Crystal	Space group	Method	Result
PdNiCa	#74	r²SCAN	magnetic moment 0.08 μB/atom
HfPt2Ag	P4/mmm	r2SCAN+SOC	N(E) within ~0.2 eV of E_F 0.246 states/eV per atom; ⟨v_F⟩ 7.719 10⁵ m/s
Rh₃Zr₇	#186	r²SCAN	C11 165 GPa; C12 90.1 GPa; C13 91.9 GPa; C33 143 GPa; C44 30.3 GPa
Li2FeF4	P21/c	r2SCAN+U shifted to the HSE06 gap	direct absorption edge (α = 1 μm⁻¹) 6.17 eV; computed excess of the optical onset over the energy gap 1.85 eV; direct absorption edge (α = 10 μm⁻¹) 7.18 eV; direct absorption coefficient at 589 nm 0.00 per μm; photovoltaic efficiency limit of a 0.5 μm film from direct optical transitions 0.0 %
InCd₂Co₄Mn	#47	AM05	N(E) within ~0.2 eV of E_F 1.181 states/eV per atom; degree of spin polarisation around E_F -35.49 %; maximum local spin moment 2.858 μB
Mn₅La₁₂C₁₅	#189	r²SCAN	La 5d electron count per atom (filled states) 2.0; La 5d-band center vs. E_F (occupied states) -2.83 eV; La 4f electron count per atom (filled states) 0.2; La 4f-band center vs. E_F (occupied states) -2.16 eV; Mn 3d electron count per atom (filled states) 5.7; Mn 3d-band center vs. E_F (occupied states) -2.61 eV
VMgAgO₄	#62	r²SCAN	energy above hull (E_hull) 11 meV atom⁻¹; cohesive energy of the solid 5.17 eV per atom; mass density 4.90 g cm⁻³
Y₈NTe₃S₃	#166	r2SCAN+rVV10	mean ε2 over 800–2500 nm (interband only, no Drude term) 26
BiAgLa₂S₅	#62	r²SCAN	hole mass along the a-axis 0.58 m_0; hole effective mass along the c axis 0.89 m_0; hole eff. mass (b direction) 1.1 m_0
low-temperature WLa₂O₆	-	r²SCAN	frequency of the highest phonon mode 884 1/cm; highest zone-center longitudinal optical phonon frequency 884 1/cm; mean phonon frequency 327 1/cm; Debye temperature θ_D from the average phonon frequency 628 K; max. phononic bandgap width 62 1/cm; zero-point energy correction 60.9 meV atom⁻¹
CsSrGaSe3	Cmcm	r2SCAN+rVV10	average Bader charge of Cs 0.81 e; average Bader charge of Sr 1.50 e; average Bader charge of Ga 0.99 e; average Bader charge of Se -1.10 e
AsN₉	#14	HSE	ΔH_f 0.76 eV per atom